formula & symmetry & functional & result \\
\hline
CdHgO2 & I-42d & DFT-PBEsol & unit cell volume 272.2 Å³; number of atoms in the cell 16 \\
RuAl3 intermetallic & Pm-3n & DFT-PBEsol & unit cell volume (Z = 2) 115.3 Å³ \\
Cu2Si & Immm & DFT-PBEsol & unit cell volume (6 atoms) 71.31 Å³; volume per atom 11.89 Å³ \\
Nb3Ru5B2 & P4/mbm & DFT-r2SCAN & unit cell volume (Z = 2) 265.4 Å³ \\
barium scandium fluoride (BaScF5) & C2/c & DFT-r2SCAN & unit cell volume 381.1 Å³; number of atoms in the cell 28; volume per atom 13.61 Å³ \\
Ca2BiO2(AsO4) & Cmc21 & DFT-r2SCAN & unit cell volume (40 atoms) 587.2 Å³; volume per atom 14.68 Å³ \\
samarium tin sulfide (Sm4SnS2) & Cmcm & DFT-r2SCAN & unit cell volume 748.2 Å³; number of formula units Z 4; volume per atom 26.72 Å³ \\
Al4PAs2Sb & Amm2 & DFT-r2SCAN & unit cell volume 381.5 Å³; number of atoms in the cell 16; volume per atom 23.85 Å³ \\